[CHGNet 0.3.0 (machine-learned potential)] Si2CGe [Cm] (remark: doubtful: it relaxed to a cell whose proportions differ from the given one's by over 8%): conventional cell volume (24 atoms) = 356.2 Å³
[DFT (r2SCAN)] Ta3HfCN3 [Amm2]: unit-cell volume = 176.9 Å³, number of atoms in the cell = 16, volume per atom = 11.06 Å³
[DFT (r2SCAN)] KNaTe [F-43m]: cell volume (Z = 4) = 471.7 Å³, volume per atom = 39.31 Å³
[DFT (r2SCAN)] CsRbNa2S2 [P4mm]: unit cell volume = 174.8 Å³, number of atoms in the cell = 6
[vdW-DF2] cesium hexafluorohafnate [P-3m1]: unit cell volume = 185.8 Å³, number of formula units Z = 1
[HISS+SOC] Ga3InAs2Sb2 [R3m]: cell volume (hexagonal axes) = 642.1 Å³, number of formula units Z = 3
[mBEEF] InAuSe2 [R-3m]: conventional cell volume (hexagonal axes) = 263.0 Å³, number of atoms in the cell = 12
[MACE-MPA-0 (machine-learned potential)] Nb2HfO6 [I4/mmm]: volume of the conventional unit cell (18 atoms) = 193.6 Å³
[DFT (LDA)] BiIn2Se [C2/m]: unit cell volume (Z = 2) = 212.2 Å³, volume per atom = 26.53 Å³
[DFT (PBEsol)] GaAlAsSb [Cm]: cell volume V = 163.5 Å³, number of atoms in the cell = 8
[DFT (r2SCAN)] Ga5Co6Zr [Cmmm]: volume of the unit cell (Z = 2) = 298.8 Å³, volume per atom = 12.45 Å³
[DFT (r2SCAN)] ZnCd3Te4 [Amm2]: unit cell volume = 536.1 Å³, number of atoms in the cell = 16
[DFT (PBEsol)] B20 cobalt monosilicide [P213]: unit cell volume (Z = 4) = 84.39 Å³
[DFT (r2SCAN)] Ag3K2RbC6 [C2/m]: unit-cell volume = 598.1 Å³, number of atoms in the cell = 24, volume per atom = 24.92 Å³
[r2SCAN+rVV10] Ca2BeGeSiO7 [P21]: unit cell volume = 280.8 Å³, number of formula units Z = 2, volume per atom = 11.70 Å³
[DFT (r2SCAN)] Cd2MgP2 [P-3m1]: unit cell volume = 103.0 Å³, number of formula units Z = 1